Computed values

When Cd5(BO3)3F (Cm) is calculated with r2SCAN, the frequency of the strongest Raman-active phonon is 151 cm-1, the percentage of the total Raman spectral area in the strongest line is 18, the Raman efficiency dS/dΩ of the most intense line is 36 ×10⁻⁹ per cm per sr, the Raman scattering efficiency integrated over the whole spectrum is 210 ×10⁻⁹ per cm per sr and the average electronic contribution to the dielectric constant is 3.42.

When Zr4CoCu3 (Pmm2) is calculated with r2SCAN, the ωp is 2.19 eV, the vF,rms is 2.29 ×10⁵ m/s, the product of electrical resistivity ρ and carrier mean free path λ is 26.2 ×10⁻¹⁶ Ω m², the plasma frequency along the direction where it is lowest is 1.43 eV, the max. plasma freq. is 2.93 eV and the ρλ along the most favorable axis is 16.0 ×10⁻¹⁶ Ω m².

We ran r2SCAN+rVV10 on cubic BeTe(110) on top of monoclinic La2Si2O7(011) and found that its work of separation is 0.66 J m⁻², its minimum atom–atom distance between film and substrate is 1.53 Å and its interfacial dipole is 1.81 eV.

We ran r2SCAN+U+rVV10 on RbBiCuCl6 (C2) and found that its mean Bader charge on rubidium atoms is 0.89 e, its mean Bader charge on bismuth atoms is 1.76 e, its mean Bader charge on copper atoms is 1.04 e and its mean Bader charge on chlorine atoms is -0.61 e.

When RuIrGaSi (F-43m) is calculated with r2SCAN, the elastic stiffness constant C11 is 467 GPa, the elastic stiffness constant C12 is 159 GPa and the elastic stiffness constant C44 is 66.0 GPa.

We ran r2SCAN on ZrFe4Zn (F-43m) and found that its site-resolved magnetic moment (Zr) is -0.64 Bohr magnetons, its site-resolved magnetic moment (Fe) is 2.49 Bohr magnetons and its site-resolved magnetic moment (Zn) is -0.12 Bohr magnetons.

When artroeite (PbAl(OH)2F3) is calculated with r2SCAN+rVV10, the rms vibrational amplitude of O in the a direction at 298 K is 0.087 Å, the root-mean-square displacement of oxygen atoms along b at 298 K is 0.114 Å, the O c-axis RMS displacement at 298 K is 0.096 Å, the rms vibrational amplitude of H in the a direction at 298 K is 0.114 Å, the root-mean-square displacement of hydrogen atoms along b at 298 K is 0.162 Å and the H c-axis RMS displacement at 298 K is 0.163 Å.

We ran HSE06 on MgHg3S4 (R3m) and found that its heat of formation is -0.54 eV atom⁻¹.